compound  space group  system  theory  remark  result
Ba4SnSb4  P42/nmc  -  r2SCAN+rVV10  -  modulus of elasticity in shear 16.3 GPa; modulus of elasticity in tension 42.1 GPa; Poisson's ratio (μ) 0.29; crystal density 5.19 g/cc; bulk modulus B 32.9 GPa; AU 0.60
HfLi2O3  No. 15  substitutional nitrogen impurity at the oxygen site, site 4c at 0.25 0.25 0  r2SCAN with HSE06 band edges  further charges may be stable  E_ZPL (electron capture, initial charge 0) 3.90 eV; Franck-Condon shift dFC for capture of an electron by a center of charge 0 1.33 eV; average phonon energy ⟨ħω⟩ for electron trapping at a defect of charge 0 59 meV; Huang–Rhys factor (lower bound) for electron capture in the 0 charge state 22.6; peak emission energy Eem for electron capture at charge 0 (if radiative) 2.57 eV